DFT results

LaOs3B2 (lanthanum osmium boride) [P6/mmm] | r²SCAN | cell volume: 82.92 Å³ | number of formula units Z: 1
NH4PbF3 [R3c] | optB86b-vdW | unit-cell volume (hexagonal axes, 54 atoms): 624.8 Å³